Q: What does DFT-HSE06 give for triclinic Na6PdF12 (sodium palladium fluoride) [P-1]?
A: The calculated energy gap is 2.16 eV.

Q: What does DFT-HSE06 give for rhombohedral CsK2InCl6 (cesium potassium indium chloride) [R3] (-1% biaxial strain in the (0001) plane)?
A: The calculated energy gap is 5.25 eV.